DFT results

formula & space group & method & remark & result \\
\hline
stannite InZn2CuS4 & - & r2SCAN with spin–orbit coupling & The undoped crystal's own electrons and holes change the coefficient by 10 μV/K or more up to 10¹⁸ per cm³ at 900 K, and the second set's often at heavier doping and lower temperature too. Those values hang on the gap, and on giving electrons and holes the same relaxation time. r2SCAN usually makes a gap too narrow. HSE06 gives these bands a gap of 2.04 eV & undoped electrical conductivity over relaxation time along the a axis at 900 K 0.0067 ×10¹⁸ per Ω m s; intrinsic electrical conductivity in the c direction divided by the relaxation time at 900 K 0.0061 ×10¹⁸ per Ω m s \\
ReCsBrCl3 & #40 & r2SCAN+rVV10 & - & calculated min. direct gap 1.35 eV; calculated Eg (with SOC) 1.27 eV \\